DFT results

Compound; Space group; System; Method; Magnetic-ion PDOS normalized to the total DOS at the poorer DMFT gap edge (0 when the gap is absent or determined by a wide band) [%]; Mean long-time local moment on manganese in dynamical mean-field theory [μB]
Mn3LiO4; Immm; double counting: following, kelvin: 600; PBEsol+DMFT at 600 K; 34; 4.5